{"compound": "chalcopyrite CuGaTe2", "space_group": "I-42d", "method": "AFQMC on cohesion (against r2SCAN)", "AFQMC correction to the cohesive energy [eV/atom]": 0.05}